Au2TiZr5 in No. 115
functional: r2SCAN
average volume per atom: 20 Å³/atom

MoTi4Te4(2 1 0) slab in No. 87
functional: PBEsol
surface energy per unit area: 0.6 J/m2

Fm-3m Pt(110) on I4mm BaSrTi2O6(100) [perovskite (110)], fit 2
functional: r2SCAN+rVV10
closest atomic contact across the interface: 1.98 Å
dipole-induced potential shift at the interface: 1.09 eV

C10H6O2 in No. 2
functional: DSH
computed smallest valence-to-conduction band gap at the same k-point: 5.300 eV

K2CaCu6O18As4 in No. 5
functional: r2SCAN
electron effective mass for density of states calculations: 6.9 m0
effective conduction band density of states (300 K): 4.6e+20 cm^-3
CB1–CB2 separation within the CBM spin channel: 0.06 eV
effective mass of holes: 23 m0
valence-band density-of-states effective mass: 8.8 m0
VB effective density of states at 300 K: 6.5e+20 cm^-3

GaCuPd2 in No. 139
functional: r2SCAN
interband ε2 at 0.5 eV: 13
interband ε2 at 0.75 eV: 11
interband ε2 at 1 eV: 14
interband ε2 at 1.25 eV: 12
interband ε2 at 1.5 eV: 13
interband ε2 at 2 eV: 14

ScBa2GeS5 in No. 36
functional: r2SCAN+rVV10
shear modulus G: 25.5 GPa
E-modulus: 64.8 GPa
Poisson ratio (ν): 0.27
volumetric mass density: 4.03 g cm⁻³
inverse volume compressibility: 45.1 GPa
universal elastic anisotropy (AU): 0.78

SnIn2ZnAs4 in No. 121, temperature: 600 K
functional: r2SCAN+rVV10
phonon thermal conductivity: 7.3 W/m·K
isotopically pure lattice thermal conductivity: 7.3 W/m·K
lattice thermal conductivity of a polycrystal with 100 nm grains: 3.5 W/m·K
lattice thermal diffusivity: 4.7 mm²/s
CV per unit volume: 1.54 MJ/(m³ K)
anharmonic phonon line width in % of frequency (heat-capacity-weighted average): 2.8

Pa2Ba3O5N2 in No. 139
functional: r2SCAN shifted to the HSE06 gap
ordinary-ray index of refraction at a wavelength of 589 nm: 2.14
n (E ∥ c, λ = 589 nm): 2.36

Ac2SrS2H4 in No. 139
functional: PBEsol
static k value: 14

ZnInAlSeS3 in P1
functional: PBEsol
average electron effective mass: 0.21 m0

Ga12CoY4 in No. 229
functional: r2SCAN
density of states at the Fermi energy: 0.27 per eV per atom

Pt6La2P3 in No. 141
functional: r2SCAN
wavelength of the dip in reflectivity: 490 nm
dip reflectance: 40 %

C15H16N2O3 in P-1
functional: r2SCAN+rVV10 shifted to the HSE06 gap
refractive index n at 57° from [010] (λ = 589 nm): 1.64
n(589 nm) at 15° from the a axis: 1.74
refractive index n at 38° from [010] (λ = 589 nm): 1.96

Rb2KInBr4 in P2/m
functional: MACE-MPA-0 (machine-learned potential)
frequency of the lowest Γ-point optical mode (negative values denote imaginary frequencies): 14.92 cm⁻¹

amorphous SiO2/largely crystalline HfO2 with a layer of Ge-Lu oxide containing 50% Ge and 50% Lu at a coverage of 10.9×10¹⁴ cations/cm²
functional: r2SCAN with HSE06's opening
remark: a learned potential made the glass; this method failed its lab check
computed band gap of the slab: 4.576 eV